Computed values

| Crystal | Functional | Remark | Result |
|---|---|---|---|
| Pnnm RuAs2(010) on Cm ScAl3N4(010) [wurtzite (11-20)] | r2SCAN+rVV10 | - | work of separation (WoS) 1.31 J m⁻²; shortest nearest-neighbor distance across the interface 1.87 Å; interface dipole barrier 1.36 eV |
| C2/m NbAs2(001) on Pnma SrZrO3(001) | r2SCAN+rVV10 | this method failed a lab check: work of separation | work of separation (WoS) 1.97 J m⁻² |
| cubic ScN(100) with a cubic ScS(100) overlayer | r2SCAN+rVV10 | this method failed a lab check: work of separation | work of separation (WoS) 0.77 J m⁻² |
| cubic antiperovskite Na3OCl(100) with a cubic KCl(100) overlayer | r2SCAN+rVV10 | - | work of separation (WoS) 0.724 J m⁻²; shortest nearest-neighbor distance across the interface 2.55 Å; interface dipole barrier -0.681 eV |